Q: What does r2SCAN+U give for KMnAmWO6 in P21, no. 4?
A: The field gradient Vzz (K) is 1.62 ×10²¹ V/m², the field gradient's asymmetry (K) is 0.28, the quadrupole coupling size (K) is 2.37 MHz, the highest NQR line (K) is 1.20 MHz, the field gradient Vzz (Mn) is -0.63 ×10²¹ V/m² and the field gradient's asymmetry (Mn) is 0.66.

Task: estimate the r2SCAN+rVV10 with HSE06 band edges result for Mn on Y's site in Y2Se3 in Fddd (site 16g at 0.12 0.12 0.04, in the growth that favours it most).
Answer: formation energy with Fermi level at valence band top (charge -1) 1.63 eV